formula & space group & system & theory & result & lab value \\
\hline
AlB2-type CrB2 & - & [1-100]–[11-20] shear strain: +1.5% & HSE & wavenumber of the lowest-lying optical phonon at the Brillouin zone centre (negative if imaginary) 424.6 cm^-1 & - \\
W3Te2Se2S2 & #156 & - & r2SCAN+rVV10 & DOS at the Fermi level (SOC included) 0.04 per eV per atom & - \\
CrRb6P4 & #186 & - & r2SCAN+rVV10 & main component Vzz of the EFG tensor at Cr 0.28 ×10²¹ V/m²; chromium electric field gradient (EFG) asymmetry parameter 0.00; size of the Cr NMR quadrupolar coupling CQ 1.03 MHz; position of the highest-frequency peak in the chromium NQR spectrum 0.515 MHz & - \\
MnV4Se8 & F-43m & - & r²SCAN & mean Bader basin volume V_Bader of Mn 14.5 Å^3; mean Bader basin volume V_Bader of V 10.3 Å^3; mean Bader basin volume V_Bader of Se 27.5 Å^3 & - \\
α-SnSe & - & - & HSE & calculated band-gap energy 1.11 eV & band gap 0.9 eV (Pnma, indirect) \\
kagome FeSn & P6/mmm & at 300 K & r²SCAN & frequency at 50% cumulative lattice thermal conductivity 66 cm^-1; frequency at 90% cumulative lattice thermal conductivity 209 cm^-1 & - \\
Co3CsO6 & #12 & - & r2SCAN+U & ΔEf -1.24 eV atom⁻¹ & - \\
TaIr2Ga & I4/mmm & - & r²SCAN & volume per atom 15.0 Å^3/atom & - \\
Fe17Ho2C3 & #166 & - & r²SCAN & total magnetic moment μ_tot excluding 4f electrons 41.83 μB per formula unit; magnetization μ₀M without 4f moments 1.79 T; P(EF) in % without 4f magnetic moments 38 & - \\
InCrF4 & C2/m & - & r2SCAN+U+rVV10 & magnetization 0.36 T & - \\
Y2CS & #166 & - & HSE & ΔEf -1.46 eV atom⁻¹ & - \\
TlC3ON3 & #15 & - & r²SCAN & C44 10.0 GPa; C55 6.8 GPa; C66 6.6 GPa; C15 -2.6 GPa; C25 -0.3 GPa; C35 -1.1 GPa & - \\